DFT results

Compound, Symmetry, Method, Remark, Result
CdHg3S2Te2, Amm2, hybrid DFT (HSE06), -, conventional cell volume (16 atoms) 485.1 Å³
NbMo2GaB4, Pmmm, DFT (r2SCAN), -, conventional cell volume (8 atoms) 82.88 Å³
YCoZn4, F-43m, DFT (PBEsol), -, conventional cell volume 357.5 Å³; number of atoms in the cell 24
C15 TiCr2, -, PET-OMat-S (machine-learned potential), -, conventional cell volume (Z = 8) 322.2 Å³
face-centered cubic Pt, -, DFT (LDA), -, conventional cell volume 58.96 Å³; number of atoms in the cell 4
Sr2ZnGe2OSe6, P-421m, DFT (r2SCAN), -, conventional cell volume 626.9 Å³; number of atoms in the cell 24
LuTaO4, P-4m2, MACE-MPA-0 (machine-learned potential), -, conventional cell volume 66.96 Å³; number of atoms in the cell 6; volume per atom 11.16 Å³
MgCd3Zn3Te7, R3m, DFT (PBEsol), -, "conventional cell volume (hexagonal axes, 42 atoms) 1315 Å³; volume per atom 31.31 Å³"
Hf3Ge3N8, R-3m, DFT (r2SCAN), -, conventional cell volume (hexagonal axes) 491.6 Å³; number of atoms in the cell 42; volume per atom 11.70 Å³
In8P4As3Sb, P3m1, DFT (r2SCAN), -, conventional cell volume (16 atoms) 446.4 Å³
NaGaTe2, I4/mcm, DFT (PBEsol), -, conventional cell volume (Z = 4) 442.0 Å³
In4NAs3, Amm2, DFT (PBEsol), -, conventional cell volume 392.4 Å³; number of formula units Z 2
InAl4AsSb4, R3m, DFT (r2SCAN), -, conventional cell volume (hexagonal axes) 875.4 Å³; number of formula units Z 3; volume per atom 29.18 Å³
Ge2STe3, P-3m1, r²SCAN+rVV10, -, conventional cell volume 300.3 Å³; number of formula units Z 2; volume per atom 25.03 Å³
BiSb3S3Te3, Cm, DFT (LDA), -, conventional cell volume (20 atoms) 546.4 Å³
delta-NbN, -, "PET-OMATPES (a learned potential that was trained on r²SCAN), at its own relaxed structure and not DFT's", -, conventional cell volume (8 atoms) 88.08 Å³; volume per atom 11.01 Å³
η-AuSn4, Ccce, r²SCAN+SOC, -, conventional cell volume 508.1 Å³; number of formula units Z 4
CdZnTe2, P-4m2, PBEsol+D3(BJ), -, conventional cell volume 119.2 Å³; number of formula units Z 1
Hf2ZnN, Cmcm, DFT (r2SCAN), -, conventional cell volume 239.4 Å³; number of atoms in the cell 16
AsS2, R-3m, r²SCAN+D3(BJ), -, conventional cell volume (hexagonal axes) 363.0 Å³; number of formula units Z 6; volume per atom 20.17 Å³
K3Hg2SbO6, C2/m, DFT (r2SCAN), -, conventional cell volume 381.4 Å³; number of atoms in the cell 24; volume per atom 15.89 Å³
KAu3S2, C2/m, PET-MAD-S 1.6+D3(BJ) (machine-learned potential), doubtful: it relaxed to a cell whose proportions differ from the given one's by over 8%, conventional cell volume 576.0 Å³; number of atoms in the cell 24
CuO, P42/mmc, DFT (PBEsol), -, conventional cell volume 42.64 Å³; number of formula units Z 2
Al5C3N, P63mc, vdW-DF3-opt2, -, conventional cell volume 206.8 Å³; number of formula units Z 2